Simulation summary

optB86b-vdW run on Al3PS3 (#6) finished: cell volume V (7 atoms) = 148.8 Å³
r2SCAN run on TaHf2N3 (#187) finished: volume of the unit cell (Z = 1) = 68.91 Å³
LDA run on ZrSn3Te8 (#10) finished: unit-cell volume = 360.9 Å³, number of formula units Z = 1, volume per atom = 30.08 Å³
TM run on RbScHgBr6 (#149) finished: unit cell volume = 323.5 Å³, number of formula units Z = 1
PBEsol run on Y2Cu2Te (#187) finished: cell volume = 111.8 Å³, number of formula units Z = 1
EAM (force field) run on PtPdNi2 (#160) finished: cell volume V (hexagonal axes, 12 atoms) = 155.9 Å³
r2SCAN+U run on chromium(III) tantalate (#113) finished: unit cell volume (Z = 2) = 130.7 Å³
r2SCAN run on Mo3Al (#225) finished: cell volume (Z = 4) = 245.4 Å³